Simulation summary

Ta3C2 [R-3m]
functional: r2SCAN meta-GGA
Δ_SC: 0.043 meV
London length λ_L: 44 nm
superconducting coherence length: 2600 nm
γ (with electron-phonon mass enhancement): 4.0 mJ/(K² mol of formula units)
spin-summed density of states at the Fermi energy: 0.25 per eV per atom
Drude plasma frequency: 5.3 eV